Calculated properties

Br12Ca5Sn (C2/m, monoclinic) / r2SCAN+rVV10 / electrons per atom (filled shells, Sn 5s): 2.0 / band centre from the valence band top (filled shells, Sn 5s): -4.77 eV / electrons per atom (filled shells, Sn 5p): 1.5 / electrons per atom (filled shells, Br 4p): 5.7 / band centre from the valence band top (filled shells, Br 4p): -2.20 eV
AsAuF6 (F-43m, cubic) / r2SCAN + spin-orbit coupling / valence spin splitting: 3 meV / conduction spin splitting: 0.00 meV
AgY5Zn2 (I4/mcm, tetragonal) / r2SCAN meta-GGA / nearest neighbours (Zn–Zn): 2.51 Å / nearest neighbours (Y–Zn): 2.94 Å / nearest neighbours (Y–Ag): 3.15 Å
SmCo2P2 (I4/mmm) / r2SCAN meta-GGA (remark: metallic, and in good metals electrons carry most of the heat) / bulk over shear modulus: 1.36 / longitudinal sound speed: 6.04 km/s / transverse sound speed: 3.68 km/s / mean sound speed: 4.06 km/s / Debye temperature: 499 K / minimum lattice thermal conductivity: 1.3 W/(m K)
C10H12S4 (P-1, triclinic) / r2SCAN+rVV10 / electron density of states mass: 4.8 m_e / effective density of conduction states at 300 K: 2.6e+20 per cm³ / distance to the next conduction band: 0.19 eV / hole mass: 1.5 m_e / hole density of states mass: 1.7 m_e / effective density of valence states at 300 K: 5.6e+19 per cm³
Mg2B24C (P-4n2) / r2SCAN meta-GGA / compliances at 0 K (S11 + S12): 1.76 1/TPa / compliances at 0 K (S13): -0.19 1/TPa / compliances at 0 K (S33): 2.06 1/TPa
CoIr2NiO6 (Pmn21, orthorhombic) / r2SCAN+U / density: 9.70 g/cm³ / states at Fermi level: 0.334 per eV per atom
iron diselenide (C2/m, monoclinic) / PBEsol+DMFT / largest lasting moment of a d shell in the paramagnet: 0.166 μB / largest instantaneous moment of a d shell: 1.553 μB
NaHgBr3 (Pnma) / r2SCAN+rVV10 / density: 5.06 g/cm³ / energy above competing phases: 49 meV/atom / cohesive energy: 2.26 eV/atom
Mg2Ag8Au (C2/m) / r2SCAN meta-GGA / nearest neighbours (Mg–Ag): 2.85 Å / nearest neighbours (Ag–Au): 2.89 Å
AlNbTi (P63/mmc, hexagonal) / HSEsol / density of states within about 0.2 eV of the Fermi level: 0.283 states/eV per atom
Cd2Cl8PdRb2 (C2/m, monoclinic) / r2SCAN+rVV10 shifted to the HSE06 gap / onset of direct absorption at 1 per μm: 3.45 eV / calculated onset above band gap: 0.06 eV / onset of direct absorption at 10 per μm: 4.62 eV / direct absorption at 589 nm: 0.00 per μm / efficiency of an ideal solar cell 0.5 μm thick by direct absorption: 0.8 %
Ag3AsS4 (I-42m) / r2SCAN meta-GGA (remark: has imaginary modes) / highest phonon frequency: 385 cm-1 / highest longitudinal phonon frequency at gamma: 381 cm-1
Ca2InZn2 (P4/mbm, tetragonal) / optPBE-vdW / density of states within about 0.4 eV of the Fermi level: 0.602 states/eV per atom
C12H14N2O3S (P-1, triclinic) / r2SCAN+rVV10 / electrons per atom (filled shells, C 2p): 2.8 / band centre from the valence band top (filled shells, C 2p): -5.03 eV / electrons per atom (filled shells, H 1s): 0.7 / band centre from the valence band top (filled shells, H 1s): -6.01 eV / electrons per atom (filled shells, O 2p): 4.7 / band centre from the valence band top (filled shells, O 2p): -4.22 eV
SSe5 (C2/c, monoclinic) / r2SCAN+rVV10 / shear modulus: 9 GPa / Young's modulus: 23 GPa
GaGe3Rh4Y2 (P-4m2, tetragonal) / r2SCAN meta-GGA / formation energy: -0.9 eV per atom
tetragonal NbAs(001)/FeB-type ZrGe(010) junction, coincidence cell 4 / r2SCAN+rVV10 / shortest distance across: 2.56 Å / contact potential: 0.871 eV
BiO4Y (I41/amd, tetragonal) / HSE06 hybrid DFT / calculated band gap: 2.5 eV
ordered Mg0.5Zn0.5Ni3N (Fm-3m, cubic) / r2SCAN meta-GGA / calculated band gap: 0.0 eV
Co2CrMn3O24P6 (P1, triclinic) / r2SCAN+U / other spins edge below the valence band top: 0.26 eV / other spins edge above the conduction band bottom: 0.24 eV
Co2NbTa2Ti2W (P-4m2, tetragonal), 1 + 1 superlattice / r2SCAN+rVV10 / density of states within about 0.4 eV of the Fermi level: 0.755 states/eV per atom
C3CsMnN3 (Fm-3m, cubic), at 600 K / r2SCAN meta-GGA / median free path (heat carriers): 3.2 nm / median speed (heat carriers): 3.8 km/s
Ti2MnCoPt2Al2 (P-4m2) / r2SCAN meta-GGA / formation energy: -0.8 eV per atom